BaSr2Mg2As4 (C2/m) was studied in PBEsol, where its unit cell volume equals 485.3 Å³ and its number of formula units Z equals 2.
Within r2SCAN+rVV10, TiMo2NbTe8 (Pmm2) is found to have a unit cell volume of 316.8 Å³ and a number of formula units Z of 1.
CuPd5 (P4/mmm) was studied in PBEsol, where its cell volume (6 atoms) equals 84.16 Å³ and its volume per atom equals 14.03 Å³.
Within PET-OMat-S (machine-learned potential), RbH2SI (Pmma) is found to have a cell volume of 347.5 Å³ and a number of formula units Z of 2.
Ca2TiRh3 (R-3m) was studied in PET-MAD-S 1.6 (machine-learned potential), where its volume of the unit cell (hexagonal axes, Z = 3) equals 328.0 Å³ and its volume per atom equals 18.22 Å³.
rock-salt PaAs was studied in r2SCAN, where its volume of the conventional unit cell (8 atoms) equals 193.3 Å³.
Within PBEsol, MgSrSe2 (P4/mmm) is found to have a unit cell volume of 102.9 Å³ and a number of formula units Z of 1.
Within PBEsol, HfAu2Rb2Te4 (C2/m) is found to have a unit-cell volume (18 atoms) of 543.6 Å³.
Mo3WS8 (P-6m2) was studied in r2SCAN+rVV10, where its volume of the unit cell equals 217.0 Å³ and its number of formula units Z equals 1.
BaAgZnO3 (Pmm2) was studied in r2SCAN, where its cell volume V equals 1068 Å³ and its number of atoms in the cell equals 72.
Nb2LaSi2C (P4/mmm) was studied in vdW-DF2, where its cell volume V equals 113.1 Å³ and its number of atoms in the cell equals 6.
Within HSE06, NiPdSb (F-43m) is found to have a unit-cell volume of 202.7 Å³ and a number of formula units Z of 4.